At the r2SCAN shifted to the HSE06 gap level, NaSbS2 [C2/m] shows an ideal solar cell efficiency for a 0.5 μm thick absorber with direct absorption only of 28.0 %.